Calculated properties

Compound  Space group  Functional  Magnetic moment [μ_B/atom]
spinel ZnAl$_2$S$_4$  -  r2SCAN+rVV10  0.00
Ta$_2$NbN  C222$_1$  r2SCAN  0.00
LaRhAsO  P4/nmm  PBEsol  0.00
Ba2CaBiP  No. 187  r2SCAN  0.00